r2SCAN meta-GGA gives the (111) surface of Tl2PtCl6 (space group Fm-3m) (22.4 Å film) a surface electron affinity (EA) of 5.2 eV.
vdW-DF-cx gives the (10-11) surface of La2Y3 (space group R-3m) (9.3 Å film) a DOS near EF (about ±0.2 eV) of 1.912 states/eV per atom.
DFT (PBEsol) predicts that TiCrIrZn (space group F-43m) (spins tetrahedral) has a magnetic moment of 0.0 μ_B/atom.
r²SCAN+D3(BJ) predicts that a neutral In vacancy defect (site 1 of 2) in In4GaAlN6 (space group P3) (36-atom simulation cell, with respect to the elemental phases) (remark: doubtful: it includes the strain energy of another functional's geometry) has an E_f of 6.5 eV.